{"compound": "RbNaCrO4", "space_group": "P-3", "method": "r²SCAN", "total magnetic moment per atom [Bohr magnetons per atom]": 0.00}
{"compound": "K3FeTe2O9", "space_group": "P-1", "method": "r²SCAN", "calculated band-gap energy [eV]": 1.43}